Simulation summary

With r²SCAN, we obtain for Cs3NaZn2F9 (P-3m1) a saturation magnetization of 0.049 T and a spin polarization at EF of -100 %.
Calculations on orthorhombic AuCa2Ge3 (Fmmm) with r²SCAN yield an intensity reflection coefficient at 450 nm of 47 %, an intensity reflection coefficient at 550 nm of 45 %, an intensity reflection coefficient at 633 nm of 40 % and an intensity reflection coefficient at 650 nm of 39 %.
With r²SCAN, we obtain for hexagonal Sn3Ru2CoSc3 (P-62m) a DOS at EF of 0.60 per eV per atom.
With r²SCAN, we obtain for interstitial chromium diffusion in zinc-blende BAs (singly positive, unpaired electrons: 5) (remark: this method missed its lab check) a 3D migration barrier of 1.71 eV.
Calculations on trigonal Ga3AlN2P2 (P3m1) with r²SCAN yield a formation energy of -0.36 eV per atom.
With r²SCAN, we obtain for SmScSi (I4/mmm) a worst-axis resistivity scaling figure of merit ρ0 × λ of 64.7 ×10⁻¹⁶ Ω m² and a current spin polarisation P of 64 %.
With r2SCANh, we obtain for rhombohedral Hg2Mg2Se3Te (R3m) (+1% biaxial strain parallel to (11-20)) a cell volume per atom of 29.7 A^3/atom.
With GGA-PBEsol, we obtain for the (010) facet of monoclinic RuCs4O4 (C2/m) (film 13.2 angstroms in thickness) a surface IP of 2.81 eV.
Calculations on orthorhombic Pd9La2Sb3 (Cmcm) with r²SCAN yield a worst-axis resistivity scaling figure of merit ρ0 × λ of 25.1 ×10⁻¹⁶ Ω m².
With GGA-PBEsol, we obtain for rhombohedral Zr3N4 (R-3m) a formation energy of -1.64 eV per atom.
Calculations on monoclinic Y4PAsBi2 (P2/m) with rev-vdW-DF2 yield an electronic density of states near the Fermi level (within about 0.2 eV) of 0.200 states/eV per atom.
With r²SCAN, we obtain for trigonal TaZnN2 (P3m1) a ρ of 10.05 g/cm³, an E_compound − E_competing phases of 253 meV per atom, a cohesive energy per atom of 5.37 eV per atom and a N(EF) of 0.38 per eV per atom.
Calculations on orthorhombic Th2NiMgN4 (Pmm2) with MACE-MPA-0 (machine-learned potential) (remark: doubtful: it relaxed to a cell whose proportions differ from the given one's by over 8%) yield a formation energy of -1.01 eV per atom.
Calculations on tetragonal ordered Hg0.2Mg0.8S (I-4) (uniaxial strain ∥ [110]: +3%) with r²SCAN yield a cell volume per atom of 23.4 A^3/atom.
With HSE, we obtain for rhombohedral C12H12CrO6 (R3c) a calculated lowest direct bandgap of 4.58 eV and a calculated SOC-corrected band gap of 4.57 eV.
With r2SCAN+rVV10, we obtain for amorphous 95.3SiO2-4.7La2O3 (mol%) (remark: a learned potential made the glass; the cells have voids) a specific heat capacity in the harmonic approximation at 500 K of 0.844 J/g·K and a specific heat capacity in the harmonic approximation at 600 K of 0.898 J/g·K.
Calculations on the (100) surface of ScIn3GaN5 (Imm2) (6.9 Å film) with r²SCAN yield an average nearest-neighbor distance of 2.045 Å, a slab thickness between the outermost nuclei of 6.726 Å and a shortest interatomic contact of 1.902 Å.
With GGA-PBEsol, we obtain for monoclinic Cd2Ge2P3Sb (C2) (remark: doubtful: the gap is so narrow that the bands may be inverted) a hole effective mass (harmonic mean over directions) of 0.076 m_e.
Calculations on tetragonal CoIrZr2 (P4/mmm) with GGA-PBEsol (remark: doubtful) yield a magnetocrystalline anisotropy energy (positive for an easy axis) of 0.108 meV per atom and a MAE per unit volume (positive for easy-axis anisotropy) of 1.035 MJ/m³.
With r²SCAN, we obtain for monoclinic Al4Y4O11 (Pm) a 44 component of the elastic stiffness tensor in Voigt notation of 153 GPa, a 55 component of the elastic stiffness tensor in Voigt notation of 100 GPa, a 66 component of the elastic stiffness tensor in Voigt notation of 135 GPa, a 15 component of the elastic stiffness tensor in Voigt notation of -5.1 GPa, a 25 component of the elastic stiffness tensor in Voigt notation of -3.4 GPa and a 35 component of the elastic stiffness tensor in Voigt notation of -1.2 GPa.
With r2SCAN + SOC, we obtain for electrons in Ba3CaTi2O8 (P-3m1) a thermoelectric power (TEP) at room temperature with doping of 1e+18 per cubic centimetre of -644 μV K⁻¹, a thermoelectric power (TEP) at room temperature with doping of 1e+19 per cubic centimetre of -448 μV K⁻¹, a thermoelectric power (TEP) at room temperature with doping of 1e+20 per cubic centimetre of -263 μV K⁻¹ and a thermoelectric power (TEP) at room temperature with doping of 1e+21 per cubic centimetre of -109 μV K⁻¹.
With r²SCAN, we obtain for CsTiSe2 (C2/c) (-3% biaxial strain in the (100) plane, other dimensions held) a largest atomic spin magnetic moment of 0.874 μB, an E_strain of 11.04 meV per atom and a mean biaxial stress (tension positive) of -1.601 GPa.
With HSE, we obtain for monoclinic W2RuN3 (Cm) (in the unit cell of TiW2N3) a calculated VBM–CBM gap of 0.00 eV.
With r²SCAN, we obtain for tetragonal ZnCuY2 (P4/mmm) an intensity reflection coefficient at 450 nm of 38 %, an intensity reflection coefficient at 550 nm of 43 %, an intensity reflection coefficient at 633 nm of 47 % and an intensity reflection coefficient at 650 nm of 48 %.